r2SCAN gives the point defect Va_{Cr}⁰ in ZnCr₂Se₄ (No. 227) (Cr-rich conditions) a net magnetic moment change Δμ of -6 μB.

PBEsol gives TiTaMo₂ (No. 216) (remark: without LO-TO splitting) a highest Γ-point phonon frequency of 270 cm-1.

r2SCAN gives Sr4TiN4 (P-1) a V_zz(Ti) of -2.88 ×10²¹ V/m², an asymmetry parameter of the electric field gradient at Ti of 0.76, a magnitude of e²qQ/h at the Ti site of 17.2 MHz and a Ti NQR frequency ν_NQR (highest line) of 3.46 MHz.

r2SCAN+rVV10 with HSE06 band edges gives the point defect Va_{Se} in Cd₃SeS₂ (No. 43) (under the most favorable growth conditions for the defect) (remark: further charges may be stable) an E_f(q = +2, E_F = E_VBM) of -0.71 eV, an E_f(q = +1, E_F = E_VBM) of 0.83 eV and an E_f(q = 0, E_F = E_VBM) of 1.31 eV.

HSE06 gives the point defect Va_{As}⁰ (next to 6 Hf) in HfZrSbAs (No. 164) (relative to the pure elements, supercell of 32 atoms) (remark: doubtful: it includes the strain energy of another functional's geometry) a formation energy E_f of 4.72 eV.

PBEsol gives RuAgZn₂ (No. 123) (remark: without LO-TO splitting) a highest Γ-point phonon frequency of 238 cm-1.

r2SCAN gives Li₄MgCd₃ (No. 115) a plasma frequency of 6.72 eV, a root-mean-square Fermi velocity of 9.95 ×10⁵ m/s, a λ × ρ_0 of 11.3 ×10⁻¹⁶ Ω m², a minimum plasma frequency of 6.40 eV, a Drude plasma energy (maximum over directions) of 6.87 eV and a ρλ product along the best axis of 10.7 ×10⁻¹⁶ Ω m².

r2SCAN+rVV10 predicts that body-centered cubic Ta(110) on a monoclinic ZnAs₂(100) substrate has a shortest distance across the interface of 2.54 Å and an interface dipole (ID) of 0.795 eV.

r2SCAN+rVV10 gives Rb₁₀O₃Br₄ (No. 139) an electron DOS effective mass of 0.38 m_0, a N_c at room temperature of 5.9e+18 cm⁻³, an energy separation to the next conduction band of 0.34 eV, a hole effective mass of 1.6 m_0, a density of states effective mass of holes of 4.8 m_0 and a N_v at room temperature of 2.6e+20 cm⁻³.

r2SCAN+rVV10 predicts that Ba₂TeS (No. 166) has a nearest-neighbour Ba–S distance of 3.25 Å and a nearest-neighbour Ba–Te distance of 3.46 Å.

HSE06 gives the point defect Hᵢ in barium azide (No. 11) a donor level (+1/0) above E_v of 2.26 eV, a donor level (+1/0) below E_c of 2.83 eV, an acceptor level (0/-1) above E_v of 3.46 eV and an acceptor level (0/-1) below E_c of 1.63 eV.

r2SCAN+U gives Sr3Fe3NbSi2O14 (P321) a V_zz(Nb) of -5.14 ×10²¹ V/m², an asymmetry parameter of the electric field gradient at Nb of 0.00, a magnitude of e²qQ/h at the Nb site of 39.7 MHz, a Nb NQR frequency ν_NQR (highest line) of 6.62 MHz, a V_zz(Si) of -2.78 ×10²¹ V/m² and an asymmetry parameter of the electric field gradient at Si of 0.01.

r2SCAN gives dilute-limit As incorporation in yttrium disilicide (No. 191) (remark: it replaces Si; with a chemical potential of 0.0 eV for the replaced atom) an enthalpy of solution from the pure element of 0.01 eV.

r2SCAN with HSE06 band edges gives the point defect S_{F} in ZnTaO₃F (No. 2) (remark: further charges may be stable) a spectral width of the emission at room temperature (e⁻ capture, initial q = 0) of 0.63 eV.

r2SCAN gives Cs₃V₅O₁₄ (No. 157) a mean net atomic charge of Cs from Bader analysis of 0.91 e, a mean net atomic charge of V from Bader analysis of 2.29 e and a mean net atomic charge of O from Bader analysis of -1.01 e.

r2SCAN predicts that Th₂CN (No. 166) has a magnetic moment per atom of 0.00 μB/atom.

When BaTiO3 (P4mm) is measured, the band gap is 3.2 eV (undoped). When BaTiO3 (tetragonal, P4mm) is measured, the smallest direct gap is 3.05 eV (single crystal, 298 K, from k^2 extrapolation, optical absorption edge). HSE06 gives BaTiO3 (C2/m) a calculated minimum direct band gap of 5.44 eV and a calculated band-gap energy (incl. SOC) of 5.35 eV.

r2SCAN gives cesium calcium phosphate (No. 11) an average Bader volume per Cs atom of 35.6 Å³, an average Bader volume per Ca atom of 12.2 Å³, an average Bader volume per P atom of 2.8 Å³ and an average Bader volume per O atom of 17.1 Å³.

r2SCAN gives Nb₂CSe (No. 194) an elastic stiffness C11 of 238 GPa, an elastic stiffness C12 of 96.3 GPa, an elastic stiffness C13 of 133 GPa, an elastic stiffness C33 of 304 GPa and an elastic stiffness C44 of 96.2 GPa.

r2SCAN predicts that Ba₂BiNbO₆ (No. 12) has an energy offset between the first and second valence bands of 1.49 eV.

DD-RSH-CAM gives the point defect Oᵢ in Te₂O₃F₂ (No. 2) a transition level (+2/0) above E_v of 2.36 eV and a transition level (+2/0) below E_c of 3.47 eV.

r2SCAN+U gives BaCu₂Ge₃O₉·H₂O (No. 63) a V_zz(Ba) of -11.9 ×10²¹ V/m², an asymmetry parameter of the electric field gradient at Ba of 0.22, a magnitude of e²qQ/h at the Ba site of 68.1 MHz, a Ba NQR frequency ν_NQR (highest line) of 34.3 MHz, a V_zz(Cu) of -12.7 ×10²¹ V/m² and an asymmetry parameter of the electric field gradient at Cu of 0.13.

r2SCAN predicts that Sc₄TiN₄ (No. 87) has a reflectance at a wavelength of 450 nm of 23 %, a reflectance at a wavelength of 550 nm of 25 %, a reflectance at a wavelength of 633 nm of 27 % and a reflectance at a wavelength of 650 nm of 31 %.

r2SCAN and r2SCAN+rVV10 predicts that SrCaP2 (P-62m) has a largest linear electro-optic coefficient of 0.19 pm/V, a maximum electro-optic figure of merit n³r of 2.82 pm/V and a maximum n³r/ε with ε along the applied field of 0.29 pm/V.